## Y2HfZrAs4 in P2/m, No. 10
r²SCAN results
Hf–As nearest-neighbor distance: 2.74 Å
Zr–As nearest-neighbor distance: 2.75 Å
Y–As nearest-neighbor distance: 2.86 Å

## Fe4Pd5Pt in P4/mmm, No. 123
r²SCAN results
Fe–Pd nearest-neighbor distance: 2.64 Å
nearest-neighbour Pt–Pt distance: 2.72 Å

## PdGeS in Pca21
r²SCAN results
Ge–S nearest-neighbor distance: 2.30 Å
Pd–Ge nearest-neighbor distance: 2.47 Å

## Sr2CaPt2 in P4/mbm, No. 127
r²SCAN results
nearest-neighbour Pt–Pt distance: 2.80 Å
Ca–Pt nearest-neighbor distance: 3.10 Å
Sr–Pt nearest-neighbor distance: 3.20 Å

## C6H4Cl2N2NiO in P2/c
r2SCAN+rVV10 results
C–H nearest-neighbor distance: 1.08 Å
C–N nearest-neighbor distance: 1.32 Å
O–N nearest-neighbor distance: 1.36 Å
Ni–N nearest-neighbor distance: 2.08 Å
Ni–Cl nearest-neighbor distance: 2.38 Å

## CaLaCuTeSe2 in Cmcm
r2SCAN+rVV10 results
Cu–Se nearest-neighbor distance: 2.45 Å
Cu–Te nearest-neighbor distance: 2.64 Å
La–Se nearest-neighbor distance: 2.98 Å
Ca–Se nearest-neighbor distance: 3.02 Å

## FeNi in P-3m1
r²SCAN results
nearest-neighbour Ni–Ni distance: 2.49 Å
Fe–Ni nearest-neighbor distance: 2.50 Å

## Pt2AuZn7 in P3m1, No. 156
r²SCAN results
Pt–Zn nearest-neighbor distance: 2.48 Å
Au–Zn nearest-neighbor distance: 2.57 Å
nearest-neighbour Zn–Zn distance: 2.58 Å

## LiAgSnCl4 in Imma, No. 74
r2SCAN+rVV10 results
Li–Cl nearest-neighbor distance: 2.38 Å
Ag–Cl nearest-neighbor distance: 2.75 Å
Sn–Cl nearest-neighbor distance: 2.82 Å

## RbLaZnTe3 in Cmcm, No. 63
r2SCAN+rVV10 results
Zn–Te nearest-neighbor distance: 2.64 Å
La–Te nearest-neighbor distance: 3.20 Å
Rb–Te nearest-neighbor distance: 3.66 Å

## Mn2Co2NiIrGa2 in P-4m2
r²SCAN results
Co–Ga nearest-neighbor distance: 2.49 Å
Ni–Ga nearest-neighbor distance: 2.49 Å
Mn–Co nearest-neighbor distance: 2.50 Å
Mn–Ir nearest-neighbor distance: 2.55 Å

## Cs2CeHoSe4 in P-3m1
r2SCAN+rVV10 results
Ho–Se nearest-neighbor distance: 2.89 Å
Ce–Se nearest-neighbor distance: 2.97 Å
Cs–Se nearest-neighbor distance: 3.58 Å